Calculated properties

HSE06 gives GdSH in No. 129 (under 2 GPa) a largest on-site spin moment of 6.863 μB.

Experiment gives FePd3 (AuCu3 type, Pm-3m) an ordered moment of 2.73 μB (for Fe, literature value, atomic order possibly incomplete). r2SCAN predicts that FePd₃ intermetallic in No. 59 (moments aligned ↑↑↓↓) has a largest on-site spin moment of 3.527 μB and an energy difference E − E(ferromagnetic start) of 121.9 meV per Fe atom.